Computed values

La6Sn2NF (space group Fm-3m) | r2SCAN+rVV10 | nearest neighbours (La–N): 2.48 Å | nearest neighbours (La–F): 2.60 Å | nearest neighbours (La–Sn): 3.59 Å
double perovskite Ca2MnReO6 (space group P2_1/c) | r2SCAN+U | nearest neighbours (Re–O): 1.88 Å | nearest neighbours (Mn–O): 2.11 Å | nearest neighbours (Ca–O): 2.31 Å
ZrIrGa (space group P-62m) | DFT (r2SCAN) | nearest neighbours (Ir–Ga): 2.58 Å | nearest neighbours (Zr–Ir): 2.80 Å
VRh6Sb (space group P4/mmm) | DFT (r2SCAN) | nearest neighbours (Rh–Rh): 2.64 Å | nearest neighbours (V–Rh): 2.64 Å | nearest neighbours (Rh–Sb): 2.72 Å
Rb2UTe3O12 (space group R-3m) | DFT (r2SCAN) | nearest neighbours (Te–O): 1.93 Å | nearest neighbours (U–O): 2.15 Å | nearest neighbours (Rb–O): 3.18 Å
RbPd2Te3 (space group R-3m) | r2SCAN+rVV10 | nearest neighbours (Pd–Te): 2.62 Å | nearest neighbours (Rb–Pd): 3.41 Å
CaPd5Sn (space group P4/mmm) | DFT (r2SCAN) | nearest neighbours (Pd–Sn): 2.64 Å | nearest neighbours (Ca–Pd): 2.90 Å
NH4Sn(SO4)F (space group P2_1/c) | r2SCAN+rVV10 | nearest neighbours (N–H): 1.03 Å | nearest neighbours (S–O): 1.45 Å | nearest neighbours (H–F): 1.79 Å | nearest neighbours (Sn–F): 2.03 Å